According to HSE06, Na3Sr2UO6 (C2/m, No. 12) has a sizes of the largest moments within atomic spheres (U) of 0.88 μB.

At the HSE06 level, CaMnTi(PO4)3 (Cc, No. 9) shows a sizes of the largest moments within atomic spheres (Mn) of 3.27 μB.

According to HSE06, TlPdCl6 (C2/m) has a sizes of the largest moments within atomic spheres (Pd) of 0.52 μB.

According to HSE06, CrO(PO4) (Cc, No. 9) has a sizes of the largest moments within atomic spheres (Cr) of 0.86 μB and a sizes of the largest moments within atomic spheres (O) of 0.22 μB.

At the HSE06 level, Li4CoSnO6 (C2, No. 5) shows a sizes of the largest moments within atomic spheres (Co) of 1.07 μB.

At the HSE06 level, CuMg2F6 (Cmce, No. 64) shows a sizes of the largest moments within atomic spheres (Cu) of 0.82 μB.

According to HSE06, MnSnGeO5 (C2/c, No. 15) has a sizes of the largest moments within atomic spheres (Mn) of 4.19 μB.

At the HSE06 level, Tl2MoSCl5 (I4mm) shows a sizes of the largest moments within atomic spheres (Mo) of 0.76 μB and a sizes of the largest moments within atomic spheres (S) of 0.15 μB.